Computed values

[r²SCAN] magnesium wolframate (C2/m, no. 12): unit cell volume (Z = 4) = 304.3 Å³
[rVV10] C4H6P10 (P21/c, no. 14): unit cell volume = 645.6 Å³, number of atoms in the cell = 40